Sc2CoSn6 in Cmmm, (130) surface, no spin by r2SCAN -> surface energy per unit area 0.85 J m-2
(001) TaNbB surface in Cmcm by r2SCAN+rVV10 -> surface energy per unit area 3.42 J m-2
Sc2(CN2)3 in R-3c, (11-20) surface, ending in CN4 over 2 C by r2SCAN -> surface energy per unit area 0.67 J m-2
(112) Hf4NiGa surface in P4/mcc, no spin by PBEsol -> surface energy per unit area 2.07 J m-2
(111) Cu3Al surface in P4/mmm, terminated by Cu3Al over Cu3Al by r2SCAN -> surface energy per unit area 1.47 J m-2
(110) Ag2ZnSiTe4 surface in I-4 by r2SCAN -> surface energy per unit area 0.42 J m-2
TlSbF6 in R-3, (3-2-12) surface by r2SCAN+rVV10 -> surface energy per unit area 0.26 J m-2
(110) half-Heusler HfRhAs surface, 6.4 Å film by r2SCAN -> surface energy per unit area 1.86 J m-2
Mg3MnO4 in I4/mmm, (100) surface, 6.4 Å film by SevenNet-0 (machine-learned potential) (remark: not the ground state) -> surface energy per unit area 0.72 J m-2
SrAg4Au in P-6m2, (10-11) surface by r2SCAN -> surface energy per unit area 0.88 J m-2
antifluorite Be2B in Fm-3m, (111) surface by r2SCAN -> surface energy per unit area 1.87 J m-2
(010) NaAlTi3O8 surface in Cm by r2SCAN -> surface energy per unit area 0.95 J m-2
(001) Ag2CdSiTe4 surface in I-42m, another cut by r2SCAN+rVV10 (remark: may be polar) -> surface energy per unit area 0.85 J m-2
(010) Th4OsBi3 surface in P2/c by r2SCAN+rVV10 -> surface energy per unit area 1.03 J m-2
(110) AuSn surface in P21/m, terminated by AuSn over AuSn by r2SCAN -> surface energy per unit area 0.42 J m-2
(110) Co2Pd2Ni surface in I4mm, 7.4 Å film by r2SCAN -> surface energy per unit area 1.90 J m-2